Simulation summary

| compound | symmetry | case | method | result |
|---|---|---|---|---|
| (110)-oriented Ca<sub>5</sub>As<sub>4</sub>P<sub>4</sub> surface | C2/m | half a layer of Ca termination above As, from the bulk band edges | DFT-HSE06 | surface ionization potential 3.80 eV |
| (010)-oriented CaTi<sub>2</sub>O<sub>5</sub> surface | Pbam | half a layer of Ti<sub>2</sub>O<sub>2</sub> termination above O, from the bulk band edges | DFT-HSE06 | surface ionization potential 8.67 eV |
| AgF | - | two-dimensional crystal, -1% biaxial strain in its plane | DFT-r2SCAN | ionization potential 5.91 eV |